DFT results

* ScInGaN3 (scandium indium gallium nitride) (#12): DFT (LDA) unit cell volume 260.4 Å³, number of formula units Z 4, volume per atom 10.85 Å³
* Ta2W3Nb2 intermetallic (#166): DFT-r2SCAN cell volume (hexagonal axes) 355.3 Å³, number of formula units Z 3, volume per atom 16.92 Å³
* Mn3FeAl4 (P4/mmm): DFT-PBEsol conventional cell volume 97.74 Å³, number of formula units Z 1
* Bi2MnO6 (bismuth manganese oxide) (#136): r2SCAN+U unit cell volume 234.7 Å³, number of formula units Z 2
* MnRuRhGa intermetallic (#216): DFT-r2SCAN volume of the unit cell 215.4 Å³, number of formula units Z 4
* L21 Ni2FeGa: DFT-r2SCAN unit-cell volume (Z = 4) 185.9 Å³
* GaInN2 (P3m1): GFN1-xTB (tight binding) volume of the unit cell 59.92 Å³, number of formula units Z 1
* PrYCl3 (praseodymium yttrium chloride) (#12): r2SCAN+rVV10 unit cell volume (Z = 4) 547.4 Å³
* In4GaN5 (indium gallium nitride) (#160): PET-MAD-S 1.6 (machine-learned potential) volume of the unit cell (hexagonal axes, 30 atoms) 442.5 Å³, volume per atom 14.75 Å³
* PdAuIn2 intermetallic (#123): DFT-r2SCAN cell volume (Z = 1) 74.76 Å³
* RbAsF6 (#148): DFT-PBE (remark: doubtful) volume of the unit cell (hexagonal axes) 432.6 Å³, number of formula units Z 3, volume per atom 18.02 Å³
* Pb2SnO4 (P42/mbc): DFT-r2SCAN unit cell volume (28 atoms) 492.2 Å³
* TaNb3P4 (tantalum niobium phosphide) (#8): DFT-PBEsol unit cell volume 248.5 Å³, number of formula units Z 2, volume per atom 15.53 Å³
* SnNi3S4 (tin nickel sulfide) (#215): PET-OMat-S (machine-learned potential) cell volume V 140.4 Å³, number of atoms in the cell 8
* TiRuOsAl intermetallic (#216): DFT-r2SCAN volume of the unit cell (16 atoms) 223.7 Å³
* YBaCuFeO5 (#99): DFT-PBEsol unit cell volume (Z = 1) 112.1 Å³
* NiPtCu12 intermetallic (#2): EAM (force field) unit cell volume (Z = 1) 163.6 Å³
* In2Si2O7 (#12): SevenNet-l3i5 (machine-learned potential) cell volume V (Z = 2) 273.1 Å³
* Ti3C (R-3c): DFT-HSE06 cell volume (hexagonal axes, Z = 6) 340.0 Å³
* Li2PbZrF8 (lithium lead zirconium fluoride) (#82): DFT-r2SCAN cell volume (Z = 2) 299.5 Å³
* Sr2Fe2OS2Br2 (I4/mmm): r2SCAN+rVV10 unit cell volume 362.6 Å³, number of formula units Z 2, volume per atom 20.14 Å³
* NiPt3 (R-3m): DFT-r2SCAN (remark: doubtful) unit cell volume (hexagonal axes) 172.2 Å³, number of atoms in the cell 12
* NbSi (Cmcm): DFT-PBEsol unit cell volume 121.0 Å³, number of atoms in the cell 8, volume per atom 15.13 Å³
* MgCl2 (magnesium chloride) (#58): DFT-r2SCAN volume of the conventional unit cell (Z = 2) 130.2 Å³, volume per atom 21.70 Å³
* AgBiS2 (silver bismuth sulfide) (#166): DFT-PBEsol conventional cell volume (hexagonal axes) 254.6 Å³, number of atoms in the cell 12
* HfTe3 (hafnium telluride) (#11): r2SCAN+D3(BJ) volume of the conventional unit cell (8 atoms) 231.7 Å³
* Ag3PSe4 (#215): PET-MAD-S 1.6 (machine-learned potential) unit-cell volume 202.4 Å³, number of atoms in the cell 8
* In2SbP (P-4m2): WC unit-cell volume (4 atoms) 119.0 Å³
* Ba4HfZrTi2O12 (I4/mmm): PET-OMat-S (machine-learned potential) unit cell volume 562.2 Å³, number of formula units Z 2
* Al3N2As (#156): PET-MAD-S 1.6 (machine-learned potential) volume of the unit cell (Z = 1) 81.78 Å³, volume per atom 13.63 Å³
* Zn2SnSiAs4 (#40): DFT-PBEsol conventional cell volume 746.8 Å³, number of atoms in the cell 32
* Sn2Pd3Ge (tin palladium germanide) (#166): SevenNet-0 (machine-learned potential) unit-cell volume (hexagonal axes, Z = 3) 336.0 Å³